DFT results

Task: estimate the r2SCAN result for rhombohedral zirconium zinc carbide Zr$_2$Zn$_2$C (R$\bar{3}$m) (remark: metallic, and in good metals electrons carry most of the heat).
Answer: bulk-to-shear modulus ratio 1.79, longitudinal sound velocity 5.17 km/s, transverse wave speed c$_T$ 2.93 km/s, average sound velocity 3.26 km/s, θ$_{Debye}$ 380 K and minimum lattice thermal conductivity κ$_{min}$ 0.94 W/mK